compound; symmetry; system; method; result; measured
Rh; P63/mmc, no. 194; -; r²SCAN; "shear modulus 143 GPa; Young's modulus 366 GPa; Poisson ratio 0.28; density 12.4 g/cm³; hydrostatic bulk modulus 283 GPa; universal anisotropy index 0.15"; "Rh (Fm-3m): Young's modulus = 386 GPa (293 K, 99% purity), Poisson's ratio = 0.27, bulk modulus = 270.4 GPa (300 K); Rh (fcc, Fm-3m): shear modulus = 147.1 GPa, density = 12.4 g/cm³ (298 K)"
BiTeI; P3m1, no. 156; -; r2SCAN+rVV10 and r2SCAN; "largest shear thickness coupling k2 2.0 %; largest clamped film e31f 0.46 C/m²; largest harvesting figure 0.71 GPa"; -
SrMgB2O5; P21/c; Mg on Sr's site; r2SCAN with HSE06 band edges; "transition level above valence band (+1/0) 1.63 eV; transition level below conduction band (+1/0) 4.99 eV; transition level above valence band (0/-2) 5.78 eV; transition level below conduction band (0/-2) 0.84 eV"; -
ordered In0.75Ga0.25P; P-43m, no. 215; Ga vacancy, in the growth that favours it most; r2SCAN with HSE06 band edges; "formation energy with Fermi level at valence band top (charge +3) 1.35 eV; formation energy with Fermi level at valence band top (charge +2) 1.83 eV; formation energy with Fermi level at valence band top (charge +1) 1.80 eV; formation energy with Fermi level at valence band top (charge 0) 2.97 eV; formation energy with Fermi level at valence band top (charge -1) 4.27 eV; formation energy with Fermi level at valence band top (charge -2) 5.07 eV"; -